Calculated properties

RbKSnBr4 (I4mm) | r2SCAN+rVV10 | distance to the next valence band 2.27 eV
SnTl3Na3Cl8 (R-3m) | r2SCAN+rVV10 | distance to the next valence band 0.72 eV
Na2KRbI4 (P2/m) | r2SCAN+rVV10 | distance to the next valence band 0.00 eV
CeNaKF6 (P-3) | r2SCAN meta-GGA | distance to the next valence band 0.00 eV
YAgO2 (R-3m) | r2SCAN meta-GGA | distance to the next valence band 0.53 eV
davidlloydite (Zn3(AsO4)2·4H2O) | r2SCAN meta-GGA | distance to the next valence band 0.01 eV
SnSc2S4 (Cmcm) | r2SCAN meta-GGA | distance to the next valence band 0.21 eV
CrMg2CaN4 (Pmn2_1) | r2SCAN meta-GGA | distance to the next valence band 0.00 eV
BaSeS (Cccm) | r2SCAN+rVV10 | distance to the next valence band 0.15 eV
ScY2N3 (P-3m1) | r2SCAN meta-GGA | distance to the next valence band 0.01 eV
HoKRb2F6 (P2_1/c) | r2SCAN meta-GGA | distance to the next valence band 0.00 eV
Y2SrSi3O10 (P-1) | r2SCAN meta-GGA | distance to the next valence band 0.02 eV
C6H6CdN8O4 (C2/c) | r2SCAN+rVV10 | distance to the next valence band 0.00 eV
Ag2SiS3 (Cc) | r2SCAN meta-GGA | distance to the next valence band 0.07 eV
C16H12N4O2S (P-1) | r2SCAN+rVV10 | distance to the next valence band 0.00 eV
C8H14N4O4 (P-1) | r2SCAN+rVV10 | distance to the next valence band 0.26 eV